Calculated properties

Hf3PdPt2Sn3 (space group P3m1), temperature: 300 / self-consistent phonons (a learned potential corrected by r²SCAN+rVV10, on DFT's structure as the potential relaxed it when warm) / vibrational free energy at 300 K by SCPH in a potential corrected to r2SCAN -33.1 meV per atom / vibrational entropy at 300 K by SCPH in a potential corrected to r2SCAN 329.4 J/(mol K) / temperature from which it is stable by SCPH in a potential corrected to r2SCAN 0.0 K